First-principles data

B2SbP (P-4m2, no. 115) by PET-OMat-S (machine-learned potential) => conventional cell volume 59.21 Å³, number of atoms in the cell 4
NiLiSb (P-3m1, no. 164) by GGA-PBEsol => conventional cell volume (6 atoms) 98.64 Å³
CaLa2SbN (P4/mmm) by PET-MAD-S 1.6 (machine-learned potential) => conventional cell volume 124.6 Å³, number of formula units Z 1
AuCs4Br2Cl (P2/m, no. 10) by GGA-PBEsol => conventional cell volume 357.9 Å³, number of formula units Z 1
cubic perovskite SnPbO3 (Pm-3m, no. 221) by PET-OMAD-S (machine-learned potential) => conventional cell volume 67.61 Å³, number of formula units Z 1, volume per atom 13.52 Å³
Hf3TiO8 (C222) by LAK => conventional cell volume 323.5 Å³, number of atoms in the cell 24
Zn3Co2Hf3 (Cmcm, no. 63) by r2SCAN meta-GGA => conventional cell volume 513.9 Å³, number of formula units Z 4
Cs3SbO (P-4m2, no. 115) by r2SCAN meta-GGA => conventional cell volume 815.6 Å³, number of formula units Z 4
PdCoFe2 (P4/mmm, no. 123) by RPBE => conventional cell volume (4 atoms) 52.51 Å³
PdRh2LaB (P4/mmm, no. 123) by MACE-MPA-0 (machine-learned potential) => conventional cell volume (5 atoms) 79.81 Å³
CdC2O4 (P21/c, no. 14) by r²SCAN+rVV10 => conventional cell volume (Z = 2) 160.0 Å³, volume per atom 11.43 Å³
MoTi3 (P4/nmm, no. 129) by DFT-LDA => conventional cell volume 124.5 Å³, number of atoms in the cell 8, volume per atom 15.56 Å³